tetragonal PtPd4Ba2Sb3 [P-4m2, #115]; r2SCAN meta-GGA; imaginary part of the interband dielectric function at 0.5 eV 59; imaginary part of the interband dielectric function at 0.75 eV 27; imaginary part of the interband dielectric function at 1 eV 16; imaginary part of the interband dielectric function at 1.25 eV 16; imaginary part of the interband dielectric function at 1.5 eV 16; imaginary part of the interband dielectric function at 2 eV 12
alpha-Si3N4 [P31c], interstitial N; r2SCAN with HSE06 band edges; (+/-) charge transition level above the VBM 2.38 eV; (+/-) charge transition level below the CBM 3.75 eV; (-/3-) charge transition level above the VBM 3.82 eV; (-/3-) charge transition level below the CBM 2.31 eV
orthorhombic Sc4CSeS2 [Fmmm, #69]; r2SCAN meta-GGA; electronic DOS in a window of about ±0.4 eV centered on the Fermi energy 0.361 states/eV per atom
trigonal Ga2Ca2O2Se3 [P-3m1, #164], T/K = 600; r2SCAN+rVV10; phonon thermal conductivity in the a direction inside one 100 nm grain 3.9 W/(m·K); κL ∥ b (within one 100 nm grain) 3.9 W/(m·K); lattice thermal conductivity κL of an individual 100 nm crystallite along the c axis 0.41 W/(m·K)
hexagonal In2CdAu2 [P6_3/mmc, #194]; r2SCAN meta-GGA; net spin moment 0.00 μB/atom
tetragonal RhCo2Fe3 [P4/mmm, #123]; r2SCAN with spin–orbit coupling; magnetic hardness parameter κ 0.20; spin magnetization 2.25 T
trigonal GaVHfN [P-3m1, #164]; r2SCAN meta-GGA; V–N nearest-neighbor distance 2.04 Å; Hf–N nearest-neighbor distance 2.22 Å; V–Ga nearest-neighbor distance 2.72 Å
KPaOS2 [P4/mmm]; r2SCAN meta-GGA; Pa–O nearest-neighbor distance 2.10 Å; Pa–S nearest-neighbor distance 2.68 Å; K–S nearest-neighbor distance 3.40 Å
Cr4PuSe8 [R-3m]; HSE06 hybrid DFT; theoretical energy gap for one spin direction 2.11 eV
hexagonal AuSc6Sb2 [P-62m, #189]; r2SCAN meta-GGA; average Bader volume of Sc 14.1 Å^3; average Bader volume of Au 40.3 Å^3; average Bader volume of Sb 41.0 Å^3
monoclinic Sn3NpLi2Se6 [C2/m, #12]; r2SCAN+rVV10; Li–Se nearest-neighbor distance 2.81 Å; Np–Se nearest-neighbor distance 2.81 Å; Sn–Se nearest-neighbor distance 2.90 Å
triclinic Bi2Pb2AsPO10 [P1, #1]; GGA-PBEsol; εs 21.7
(2 0 -1)-oriented monoclinic Sn2Zn2AsP3 surface [C2, #5], outermost layer a half-occupied layer of As, subsurface Sn, from the bulk band edges; HSE06 hybrid DFT; surface IP 5.04 eV
monoclinic C12H11Br4NO2 [P2_1, #4]; r2SCAN+rVV10; C–H nearest-neighbor distance 1.09 Å; C–N nearest-neighbor distance 1.16 Å; C–O nearest-neighbor distance 1.42 Å; shortest C–C distance 1.44 Å; C–Br nearest-neighbor distance 1.91 Å
Mo0.75Ge0.25O2 [P4_2/mnm, #136], randomly substituted solid solution; r2SCAN+U; alloy formation energy relative to the end members 31.2 meV per atom; interaction parameter Ω 0.499 eV per shared site; net spin magnetization 0.50 μB/atom; ρ 6.14 g/cm^3; excess volume relative to Vegard's law 0.3 %
monoclinic Pt2TiS2Se4 [C2/m, #12]; r2SCAN+D3(BJ); lowest zone-centre optic mode frequency (negative when imaginary) -113.0 1/cm